{"compound": "Hg2 Na2 Se1 Te1", "space_group": "C2/m, monoclinic", "method": "PBEsol", "hole mass (harmonic mean over directions) [m_e]": 0.367, "shear modulus (Hill average) [GPa]": 5.31, "Young's modulus (Hill average) [GPa]": 13.97, "highest zone-centre vibration of the computed cell [cm⁻¹]": 221.3, "energy of mixing from NaHgSe and NaHgTe in the C2/m structure [meV/atom]": 2.341, "Poisson's ratio (Hill average)": 0.315}
{"compound": "Al5 Mo2 Ni1", "space_group": "P4/mmm, tetragonal", "system": "neutral Ni-on-Al antisite defect (Ni(Al)) (next to 8 Al and 4 Mo), 32-atom host supercell", "method": "PBEsol", "mean outward shift of the defect site's first shell of neighbours [Å]": -0.013, "largest shift of a host atom [Å]": 0.095}
{"compound": "As2 Cu1 Mn2 O8", "space_group": "P-1, triclinic", "method": "HSE06", "calculated band gap [eV]": 2.71}
{"compound": "P4mm PbTiO3(100) on P63/mmc MoSe2(0001)", "method": "r²SCAN+rVV10", "work of separation [J/m²]": 0.511, "shortest distance across [Å]": 2.95, "interface dipole [eV]": 0.180}
{"compound": "Nb1 Ta10", "space_group": "C2/m, monoclinic", "method": "r2SCAN", "absorption of a small sphere in water (400 to 700 nm) [μm²/μm³]": 19, "absorption of a small sphere in water (700 to 1350 nm) [μm²/μm³]": 3.6}
{"compound": "Sr2BiI", "space_group": "R-3m", "method": "r²SCAN shifted to the HSE06 gap + SOC", "refractive index at long wavelengths": 2.63, "electronic permittivity": 6.93, "refractive index at 589 nm": 2.92, "birefringence at long wavelengths": 0.049, "birefringence at 589 nm": 0.220, "onset of direct absorption at 1 per μm [eV]": 1.30}
{"compound": "Pd5InP", "space_group": "P4/mmm", "system": "holes", "method": "r²SCAN + SOC", "remark": "The undoped crystal's own electrons and holes change the coefficient by 10 μV/K or more up to 10²¹ per cm³ at 300 K, up to 10²¹ at 600 K and up to 10²¹ at 900 K, and the second set's often at heavier doping and lower temperature too. Those values, of which some even have their sign reversed, hang on the overlap, and on giving electrons and holes the same relaxation time. r2SCAN can close a real gap", "Seebeck coefficient at 300 K (doping 1e+18 per cm³) [μV/K]": -1, "Seebeck coefficient at 300 K (doping 1e+19 per cm³) [μV/K]": -1, "Seebeck coefficient at 300 K (doping 1e+20 per cm³) [μV/K]": -1, "Seebeck coefficient at 300 K (doping 1e+21 per cm³) [μV/K]": -1}
{"compound": "S8 Ti5", "space_group": "C2/m, monoclinic", "method": "r2SCAN", "bulk modulus [GPa]": 73}